Al5In2Sb4As3 [R3m, no. 160], 1 GPa / DFT-HSE06 / relative change in volume ΔV/V0: -1.633 %
Cd3LiRb4F12 [Im-3m, no. 229] / DFT-HSE06 / calculated band gap Eg: 0.0 eV
Zn2SiO4-V [Imma] / GW (G₀W₀@r2SCAN) / calculated band gap Eg: 4.9 eV [experimental value: Zn2SiO4 (willemite, R-3): band gap = 5.4 eV]
TiO2 glass, chlorine at an interstitial site, site average / DFT-HSE06 (remark: this method failed its lab check; a learned potential made the glass) / (+1/0) level relative to the valence band maximum: 2.60 eV / (+1/0) level's depth below the conduction band minimum: 1.64 eV / (0/-1) level relative to the valence band maximum: 1.35 eV / (0/-1) level's depth below the conduction band minimum: 2.89 eV / (+1/-1) level relative to the valence band maximum: 1.98 eV / (+1/-1) level's depth below the conduction band minimum: 2.26 eV
Fe2AlGe [P4/mmm], P4/mmm order with 67% unlike pairs / DFT-PBEsol / atomic volume: 11 Å³/atom
Sn3Ni20B6 [Fm-3m, no. 225] / DFT-r2SCAN / Ni 3d electron count per atom (filled states): 8.8 / occupied Ni 3d band centre relative to EF: -2.19 eV / Sn 5s electron count per atom (filled states): 1.3 / occupied Sn 5s band centre relative to EF: -8.97 eV / Sn 5p electron count per atom (filled states): 3.0 / occupied Sn 5p band centre relative to EF: -4.68 eV
GaAu3Ba2Sb4 [P-4m2, no. 115] / r2SCAN+rVV10 / density of states at the Fermi energy including spin-orbit interaction: 0.28 per eV per atom
Sn2GeSi2 [R-3m, no. 166], +1.6% isotropic strain within the (0001) plane / GFN1-xTB (tight binding) (remark: without LO-TO splitting) / highest Γ-point phonon frequency: 350 cm^-1